Calculated properties

PET-OMAD-S (machine-learned potential) gives a neutral Hf monovacancy in HfTi$_3$C$_2$ (P-3m1, trigonal) (relative to the pure elements, supercell of 36 atoms) a formation energy E$_f$ of 5.0 eV. MACE-MPA-0 (machine-learned potential) gives Ta$_2$Mo$_4$C$_3$ (C2/m, monoclinic) (-1.6% (001) biaxial strain) an energy difference ΔE with respect to the unstrained lattice of 7.963 meV/atom and a mean in-plane normal stress in the tension-positive convention of -6.361 GPa. r2SCAN predicts that Zr2TaRh (Cmmm) has a volume of 19 Å³/atom. r2SCAN predicts that PdPt$_2$Ag$_6$ (C2/m, monoclinic) has a real dielectric function ε$_1$(633 nm) of -3.9 and an imaginary part of the relative permittivity at 633 nm of 17.